Simulation summary

r²SCAN gives Mg3MnO4 (Pmmm) a hole mass (harmonic mean over directions) of 2.130 m_e, a shear modulus (Hill average) of 110.0 GPa, a Young's modulus (Hill average) of 270.2 GPa, a largest spin moment on one atom of 4.292 μB, an orbital moment of the most magnetic element of 0.002 μB and a Poisson's ratio (Hill average) of 0.228.

r2SCAN+D4 predicts that C18H4F4N4O4 (P-1) has a hole mass (harmonic mean over directions) of 5.688 m_e.